Computed values

## Al2CS (P-4m2), at 1.5 GPa
PBEsol on HSE06 bands + SOC results
spherically averaged electron mobility μn (300 K): 864.7 cm²/Vs
300 K electron mobility parallel to the basal plane: 857.4 cm²/Vs
c-axis component of the electron mobility tensor at 300 K: 879.3 cm²/Vs
direction-averaged hole drift mobility at 300 K: 175.9 cm²/Vs
basal-plane μp at 300 K: 118.0 cm²/Vs
μh along c at 300 K: 291.7 cm²/Vs

## BeOsSn (I4mm)
PBEsol on HSE06 bands + SOC results
spherically averaged electron mobility μn (300 K): 147.3 cm²/Vs
300 K electron mobility parallel to the basal plane: 133.9 cm²/Vs
c-axis component of the electron mobility tensor at 300 K: 174.0 cm²/Vs
direction-averaged hole drift mobility at 300 K: 819.7 cm²/Vs
basal-plane μp at 300 K: 604.6 cm²/Vs
μh along c at 300 K: 1250 cm²/Vs